First-principles data

hexagonal CsNb₆W₃Si₁₈N₃₆ (#187) was studied in r²SCAN, where its atomic volume equals 13.7 Å³/atom.

Within PBEsol, trigonal MoInO₄ (#164) is found to have an atomic volume of 17.9 Å³/atom.

Within r2SCAN+D4, orthorhombic Li₂GeO₃ (#36) is found to have an isotropic modulus of rigidity of 45.2 GPa, a polycrystalline elastic modulus E of 114 GPa, an isotropic Poisson's ratio of 0.256, an elastic stiffness constant C11 of 137 GPa, an elastic stiffness constant C12 of 48.7 GPa and an elastic stiffness constant C13 of 50.6 GPa.

Ba0.5Sr0.5GeO3/LaScO3 on YScO3(001) was studied in a dielectric-dependent hybrid + spin-orbit coupling (remark: this method failed a lab check: barrier for electrons), where its band offset CBM(LaScO₃) − CBM(Ba₀.₅Sr₀.₅GeO₃) equals 4.994 eV.

Within r2SCAN+rVV10 with HSE06 band edges, rhombohedral SrCN₂ (011̄2)/rhombohedral AgScO₂ (0001) is found to have a band offset VBM(SrCN₂) − VBM(AgScO₂) of -0.991 eV and a band offset CBM(SrCN₂) − CBM(AgScO₂) of -0.105 eV.

Within DD-RSH-CAM, an aluminum interstitial defect in zinc-blende InP (#216) is found to have a FWHM at room temperature of the luminescence from hole capture by a centre of charge +2 of 0.23 eV.

monoclinic Au₂InTe₃ (#9) was studied in r2SCAN+rVV10, where its net magnetic moment μ equals 0.00 μ_B/atom.

Within r²SCAN, La3Ir (Cmcm) is found to have a calculated band gap with SOC of 0.00 eV.

Within r²SCAN, MgMnGa2 (P4/mmm) is found to have a bandwidth of hyperbolic dispersion of 0.00 eV and an interband ε2 averaged over 800–2500 nm of 49.

A vacancy on the arsenic sublattice in tetragonal LaAsO₄ (#88) was studied in HSE06, where its charge-state transition level (2−/5−) referenced to the VBM equals 3.42 eV and its charge-state transition level (2−/5−) under the CBM equals 2.86 eV.

Within r²SCAN, W3NbC2N2 (Pmm2) (on the lattice of Ta3NbC2N2) is found to have an electron-phonon coupling constant λ of 0.527 and a conduction-electron mean free path at room temperature of 5.662 nm.

Within r2SCAN+rVV10, orthorhombic InSbS₃ (#62) is found to have a bulk modulus B0 of 36 GPa.

orthorhombic PrAu₂In₄ (#62) was studied in r²SCAN, where its ρλ product along the least favorable axis equals 49.9 ×10⁻¹⁶ Ω m².

Within HSE06 + spin-orbit coupling, Cu2CrS4 (I-42m) is found to have an intrinsic σ/τ along the a axis at 600 K of 0.00023 ×10¹⁸ per Ω m s, an intrinsic σ/τ along the a axis at 900 K of 0.018 ×10¹⁸ per Ω m s, an intrinsic electrical conductivity in the c direction divided by the relaxation time at 600 K of 4.9e-05 ×10¹⁸ per Ω m s and an intrinsic electrical conductivity in the c direction divided by the relaxation time at 900 K of 0.0040 ×10¹⁸ per Ω m s.

Within r2SCAN+rVV10 with HSE06 band edges, cubic PbS (100)/orthorhombic Sb₂Se₃ (100) is found to have a band offset VBM(PbS) − VBM(Sb₂Se₃) of 1.04 eV.

Within r²SCAN, tetragonal HoFe₂Si₂ (#139) (remark: metallic, and in good metals electrons carry most of the heat) is found to have a K/G of 1.85, a longitudinal sound velocity vL of 5.66 km s⁻¹, a sound velocity vT (shear mode) of 3.17 km s⁻¹, an average elastic wave velocity vm of 3.53 km s⁻¹, a Debye temperature of 423 K and a κ_min of 1.1 W m-1 K-1.

monoclinic Zn₂Pt₃O₈ (#12) was studied in r²SCAN, where its effective mass of holes at 5° to the c-axis equals 1.0 mₑ, its effective hole mass parallel to b equals 2.5 mₑ and its m* of holes at 5° from the normal to (100) equals 2.8 mₑ.

CaGeSe2 (Pmn21) was studied in r2SCAN+rVV10, where its specific heat at constant volume at 298 K equals 0.354 J g⁻¹ K⁻¹.

monoclinic NaAg₂GeF₈ (#10) was studied in r2SCAN+rVV10 shifted to the HSE06 gap, where its calculated excess of the optical onset over the energy gap equals 0.02 eV, its direct absorption onset at α = 10 μm⁻¹ equals 1.28 eV and its α_dir(589 nm) equals 1.7 per μm.

Within r2SCANh, B2 CsCl is found to have an elastic stiffness constant C33 of 37.4 GPa, an elastic stiffness constant C44 of 9.1 GPa and an elastic stiffness constant C66 of 9.1 GPa. Experimentally, CsCl (Pm-3m) has a C44 of 8.04 GPa (CsCl type, single crystal, 298 K).

triclinic C₁₉H₁₅BrO₃ (#2) was studied in r2SCAN + spin-orbit coupling, where its spin splitting ΔEVB equals 0.00 meV, its valence-band spin-splitting coefficient α equals 0.00 eV Å, its SOC-induced conduction-band spin splitting equals 0.00 meV and its conduction-band spin-splitting coefficient α equals 0.00 eV Å.

Within r²SCAN, monoclinic Sr₃SbBr₃ (#11) is found to have a net magnetic moment μ of 0.00 μ_B/atom.

Within HSE06 + spin-orbit coupling, CB electrons in hexagonal CaZnGe (#187) is found to have a Seebeck coefficient S at T = 900 K and doping concentration 1e+19 cm⁻³ of -1 μV/K.

Within r2SCAN+rVV10 with HSE06 band edges, rhombohedral Ba₂PCl (0001)/monoclinic InTaO₄ (010) is found to have a band offset VBM(Ba₂PCl) − VBM(InTaO₄) of 3.54 eV and a band offset CBM(Ba₂PCl) − CBM(InTaO₄) of 0.00 eV.